DFT results

compound	symmetry	functional	remark	result
B19 WIr	-	PBEsol	-	cell volume V 58.84 Å³; number of formula units Z 2
BaPt2SnBi	P21/m	r²SCAN	-	unit-cell volume (Z = 2) 253.1 Å³
Na3Mn2PuO6	C2/m	r²SCAN+U	-	unit cell volume (Z = 2) 295.9 Å³
Ru2GeSi	Fm-3m	SCAN+rVV10	-	cell volume V (16 atoms) 204.2 Å³
NaAuPbSe2	P2/c	PBEsol	-	unit cell volume 267.3 Å³; number of atoms in the cell 10
LiCdPO4	Pna21	r²SCAN	-	volume of the unit cell (Z = 4) 324.2 Å³
TiZn8Si7Sb16	I-4	HSEsol	-	unit-cell volume 1730 Å³; number of formula units Z 2; volume per atom 27.03 Å³
NaZnN	F-43m	PBEsol	-	cell volume (12 atoms) 146.0 Å³
CaPd2Zn9	I41/amd	r²SCAN	-	volume of the unit cell 758.4 Å³; number of formula units Z 4
BiNbO4	I41/a	SevenNet-0 (machine-learned potential)	-	unit cell volume 332.2 Å³; number of formula units Z 4
Hf2SnO6	P21/c	r²SCAN+rVV10	-	conventional cell volume 416.2 Å³; number of atoms in the cell 36; volume per atom 11.56 Å³
InGa3VSb5	R3m	r²SCAN	-	cell volume V (hexagonal axes) 910.8 Å³; number of formula units Z 3
Hf6C4S3	P3m1	r²SCAN	-	unit cell volume 199.9 Å³; number of atoms in the cell 13; volume per atom 15.38 Å³
Hf2C	P-3m1	HSE06	-	unit cell volume (3 atoms) 49.72 Å³; volume per atom 16.57 Å³
W3Mo5	P2/m	r²SCAN	-	unit-cell volume (8 atoms) 126.3 Å³
ZnHfO3	R3c	MACE-MPA-0 (machine-learned potential)	doubtful	unit cell volume (hexagonal axes, Z = 6) 361.9 Å³
Sr3CoNbN4	P212121	r²SCAN	-	unit cell volume (36 atoms) 636.8 Å³; volume per atom 17.69 Å³
Ti2Mo3S10	Cm	r²SCAN+D3(BJ)	-	unit cell volume 542.7 Å³; number of atoms in the cell 30
LaSi2TaO8	I-4m2	SevenNet-0+D3(BJ) (machine-learned potential)	-	cell volume 284.6 Å³; number of atoms in the cell 24; volume per atom 11.86 Å³
Na3SbAs2Cl2	Fmm2	LDA	-	unit cell volume 725.1 Å³; number of atoms in the cell 32
Sc2Ge2Se3S2	P-3m1	LDA	-	cell volume V (Z = 1) 188.3 Å³
FeF3	C2	r²SCAN+U	-	cell volume V 1278 Å³; number of formula units Z 24
Ca2Ag4Zn3Ga	P-4m2	PBEsol	-	cell volume V (Z = 1) 196.7 Å³; volume per atom 19.67 Å³
SrAs2O6	P-31m	LDA	-	unit cell volume 110.0 Å³; number of formula units Z 1
HgAt2	I-42d	HSE06	-	unit cell volume (12 atoms) 579.3 Å³
MgZnF4	I41/a	PET-OMat-S (machine-learned potential)	-	unit-cell volume 278.4 Å³; number of atoms in the cell 24
Al2S3	P-3m1	r²SCAN+rVV10	-	volume of the unit cell (5 atoms) 92.90 Å³; volume per atom 18.58 Å³
monoclinic K3YF6	-	vdW-DF-cx	-	unit-cell volume 377.2 Å³; number of formula units Z 2
Cu4WO5	I-4	r²SCAN+U	-	unit-cell volume 284.0 Å³; number of formula units Z 2; volume per atom 14.20 Å³
GdRhAl	Pnma	r²SCAN	-	cell volume (Z = 4) 232.2 Å³; volume per atom 19.35 Å³
Li4NbZn3O8	R-3m	revPBE	-	volume of the conventional unit cell (hexagonal axes, 48 atoms) 486.2 Å³
ZnMn2TiO6	R3	r²SCAN	-	cell volume V (hexagonal axes, Z = 3) 304.9 Å³